According to r²SCAN with HSE06 band edges, niobium at the zirconium position in Hf7 O16 Zr1 [P-1] has an E_ZPL (hole capture, initial charge 0) of 3.64 eV, a lattice reorganization energy λ (h⁺ capture, initial q = 0) of 0.76 eV, a ⟨ħω⟩ (h⁺ capture, initial q = 0) of 77 meV, a lower bound on the Huang–Rhys factor S for hole capture in charge state 0 of 9.8 and a PL band maximum ħω_max for radiative capture of a VBM hole in charge state 0 of 2.88 eV.
According to r²SCAN with HSE06 band edges, a vacancy on the oxygen sublattice in Bi1 Mg2 O6 P1 [Pnma] (on the 8d position, fractional coordinates 0.0, 0.5, 0.83) (remark: further charges may be stable) has an E_ZPL (hole capture, initial charge 0) of 2.64 eV, a lattice reorganization energy λ (h⁺ capture, initial q = 0) of 1.15 eV, a ⟨ħω⟩ (h⁺ capture, initial q = 0) of 43 meV, a classical energy barrier for hole capture by multiphonon emission at charge 0 of 0.48 eV, a PL band maximum ħω_max for radiative capture of a VBM hole in charge state 0 of 1.49 eV and a spectral width of the emission at room temperature (h⁺ capture, initial q = 0) of 0.64 eV.
At the r²SCAN+rVV10 with HSE06 band edges level, an oxygen-on-iodine antisite defect in thulium oxyiodide (TmOI) [P4/nmm] shows a ZPL of the conduction-band-to-defect transition (initial charge state 0) of 3.41 eV, a structural relaxation energy after a defect of charge 0 captures an electron of 1.61 eV, an avg. phonon energy (e⁻ capture at q = 0) of 33 meV, a S (Huang–Rhys, lower bound) for e⁻ capture at q = 0 of 48.9, a classical NMP barrier (e⁻ capture, initial charge state 0) of 0.51 eV and a luminescence peak if a centre of charge 0 captures an electron radiatively of 1.81 eV.
According to r²SCAN with HSE06 band edges, N on O's site in fergusonite LuNbO4 [C2/c] (site 8f at 0.25 0.03 0.79) has a ZPL of the conduction-band-to-defect transition (initial charge state 0) of 3.43 eV, a structural relaxation energy after a defect of charge 0 captures an electron of 1.10 eV, an avg. phonon energy (e⁻ capture at q = 0) of 57 meV, a S (Huang–Rhys, lower bound) for e⁻ capture at q = 0 of 19.2, a classical NMP barrier (e⁻ capture, initial charge state 0) of 1.23 eV and a luminescence peak if a centre of charge 0 captures an electron radiatively of 2.32 eV.
According to r²SCAN with HSE06 band edges, interstitial indium in C3 In2 N6 [R-3c] (remark: further charges may be stable) has an E_ZPL (hole capture, initial charge +2) of 1.78 eV, a lattice reorganization energy λ (h⁺ capture, initial q = +2) of 0.95 eV, a ⟨ħω⟩ (h⁺ capture, initial q = +2) of 62 meV, a lower bound on the Huang–Rhys factor S for hole capture in charge state +2 of 15.5, a classical energy barrier for hole capture by multiphonon emission at charge +2 of 0.18 eV and a PL band maximum ħω_max for radiative capture of a VBM hole in charge state +2 of 0.83 eV.
According to r²SCAN with HSE06 band edges, fluorine at the oxygen position in La4 O8 Si1 [Pnma] (on the 8d position, fractional coordinates 0.0, 0.51, 0.26) has an E_ZPL (hole capture, initial charge 0) of 4.89 eV, a lattice reorganization energy λ (h⁺ capture, initial q = 0) of 0.96 eV, a ⟨ħω⟩ (h⁺ capture, initial q = 0) of 53 meV, a lower bound on the Huang–Rhys factor S for hole capture in charge state 0 of 18.1, a classical energy barrier for hole capture by multiphonon emission at charge 0 of 4.02 eV and a PL band maximum ħω_max for radiative capture of a VBM hole in charge state 0 of 3.93 eV.
At the r²SCAN with HSE06 band edges level, nitrogen at the oxygen position in magnesium tantalate (MgTa2O6) [Pbcn] (on the 8d position, fractional coordinates 0.24, 0.37, 0.42) shows a ZPL of the conduction-band-to-defect transition (initial charge state 0) of 3.48 eV, a structural relaxation energy after a defect of charge 0 captures an electron of 1.23 eV, an avg. phonon energy (e⁻ capture at q = 0) of 56 meV, a S (Huang–Rhys, lower bound) for e⁻ capture at q = 0 of 21.8, a classical NMP barrier (e⁻ capture, initial charge state 0) of 1.03 eV and a luminescence peak if a centre of charge 0 captures an electron radiatively of 2.25 eV.
According to r²SCAN with HSE06 band edges, tin at the antimony position in antimony sulfate (Sb2(SO4)3) [P2_1/c] (Wyckoff 4e, x = 0.12, y = 0.2, z = 0.44) has a ZPL of the conduction-band-to-defect transition (initial charge state 0) of 3.79 eV, a structural relaxation energy after a defect of charge 0 captures an electron of 1.54 eV, an avg. phonon energy (e⁻ capture at q = 0) of 74 meV, a classical NMP barrier (e⁻ capture, initial charge state 0) of 0.82 eV, a luminescence peak if a centre of charge 0 captures an electron radiatively of 2.25 eV and a free-to-bound emission linewidth at room temperature (electron capture in charge state 0) of 0.84 eV.
According to HSE06, nitrogen at the oxygen position in H-type lanthanum disilicate (Wyckoff 2i, at 0.3 0.9 0.98 in direct coordinates) has a ZPL of the conduction-band-to-defect transition (initial charge state 0) of 4.73 eV, a structural relaxation energy after a defect of charge 0 captures an electron of 1.40 eV, an avg. phonon energy (e⁻ capture at q = 0) of 75 meV, a S (Huang–Rhys, lower bound) for e⁻ capture at q = 0 of 18.6, a classical NMP barrier (e⁻ capture, initial charge state 0) of 1.97 eV and a luminescence peak if a centre of charge 0 captures an electron radiatively of 3.32 eV.
According to r²SCAN+rVV10 with HSE06 band edges, O on S's site in Rb2S2 [P-62m] (site 2e at 0 0 0.32) has a ZPL of the conduction-band-to-defect transition (initial charge state +1) of 1.78 eV, a structural relaxation energy after a defect of charge +1 captures an electron of 0.73 eV, an avg. phonon energy (e⁻ capture at q = +1) of 51 meV, a classical NMP barrier (e⁻ capture, initial charge state +1) of 0.38 eV, a luminescence peak if a centre of charge +1 captures an electron radiatively of 1.05 eV and a free-to-bound emission linewidth at room temperature (electron capture in charge state +1) of 0.52 eV.
At the DD-RSH-CAM level, interstitial nitrogen in boron nitride (BN) [F-43m] shows a ZPL of the conduction-band-to-defect transition (initial charge state 0) of 2.74 eV, a structural relaxation energy after a defect of charge 0 captures an electron of 0.74 eV, an avg. phonon energy (e⁻ capture at q = 0) of 154 meV, a S (Huang–Rhys, lower bound) for e⁻ capture at q = 0 of 4.8, a classical NMP barrier (e⁻ capture, initial charge state 0) of 1.35 eV and a luminescence peak if a centre of charge 0 captures an electron radiatively of 2.00 eV.
According to r²SCAN with HSE06 band edges, As on Si's site in X2-Lu2SiO5 [C2/c] has an E_ZPL (hole capture, initial charge -1) of 3.58 eV, a lattice reorganization energy λ (h⁺ capture, initial q = -1) of 1.49 eV, a ⟨ħω⟩ (h⁺ capture, initial q = -1) of 47 meV, a lower bound on the Huang–Rhys factor S for hole capture in charge state -1 of 31.4, a classical energy barrier for hole capture by multiphonon emission at charge -1 of 0.73 eV and a PL band maximum ħω_max for radiative capture of a VBM hole in charge state -1 of 2.08 eV.